Calculations on Li2CuO2 (Immm) with r²SCAN+U yield a density of 3.74 g/cm³ and an energy above competing phases of -48 meV/atom. Experiment gives it a density of 3.68 g/cm³ (single crystal, X-ray diffraction).
With r²SCAN, we obtain for GdV (P1̄) a density of 7.27 g/cm³, an energy above competing phases of 72 meV/atom, a cohesive energy of 4.27 eV/atom and a states at Fermi level of 0.90 per eV per atom.
With r²SCAN, we obtain for Hf₂Co₃Al (P6₃/mmc) a density of 11.20 g/cm³, an energy above competing phases of 141 meV/atom, a cohesive energy of 5.45 eV/atom and a states at Fermi level of 0.83 per eV per atom.
With r²SCAN+rVV10, we obtain for RhIrSnTe (Pmn2₁) a density of 11.99 g/cm³, an energy above competing phases of 151 meV/atom, a cohesive energy of 5.11 eV/atom and a states at Fermi level of 0.42 per eV per atom.
Calculations on Rb₂K₂ZrPo₄ (Pmmn) with r²SCAN yield a density of 4.55 g/cm³, an energy above competing phases of 4 meV/atom and a cohesive energy of 3.00 eV/atom.
Calculations on a-Ge₀.₁₉Te₀.₇₃Se₀.₀₈ with r²SCAN+rVV10 (remark: a learned potential made the glass) yield a density of 5.31 g/cm³.
Calculations on Y3Cr2N6 (C2/m) with r²SCAN yield a density of 5.73 g/cm³.
Calculations on Re₇CN₂ (P6̄m2) with r²SCAN yield a density of 18.97 g/cm³, an energy above competing phases of 5 meV/atom, a cohesive energy of 6.98 eV/atom and a states at Fermi level of 0.29 per eV per atom.